First-principles data

With GGA-PBEsol, we obtain for BaGa4In4Sr3 (Pm) a cell volume V of 317.0 Å³ and a number of atoms in the cell of 12.
With HSE06+D3, we obtain for Ga2Se2Te (Imm2) a volume of the unit cell (Z = 2) of 255.9 Å³ and a volume per atom of 25.59 Å³.
With rev-vdW-DF2, we obtain for MoSe8W3 (Pmm2) a unit cell volume (12 atoms) of 252.2 Å³.
With r2SCAN+rVV10, we obtain for ZnInAsSe (R3m) a unit cell volume (hexagonal axes) of 306.1 Å³ and a number of atoms in the cell of 12.
With r²SCAN, we obtain for Fr2CuF5 (P4/mmm) a unit cell volume of 179.2 Å³ and a number of atoms in the cell of 8.
Calculations on AlSb3Zr5 (P63/mcm) with GGA-PBE yield a volume of the unit cell of 384.5 Å³ and a number of formula units Z of 2.
With WC, we obtain for SnS2 (Fd-3m) a volume of the unit cell (Z = 16) of 1109 Å³.
With HSE12s, we obtain for Ta2W4Mo (R-3m) a conventional cell volume (hexagonal axes, Z = 3) of 340.9 Å³.
With GGA-PBEsol, we obtain for CoAlGe (Imma) a volume of the conventional unit cell (24 atoms) of 346.7 Å³.
With r²SCAN, we obtain for Cd5S2Se2Te (R3m) a volume of the unit cell (hexagonal axes) of 685.3 Å³ and a number of formula units Z of 3.
With WC, we obtain for Rb3TaTe2Po2 (Fmm2) a cell volume of 1355 Å³, a number of formula units Z of 4 and a volume per atom of 42.35 Å³.
Calculations on GaN with PET-OMAD-S (machine-learned potential) yield a unit cell volume of 45.52 Å³, a number of formula units Z of 2 and a volume per atom of 11.38 Å³.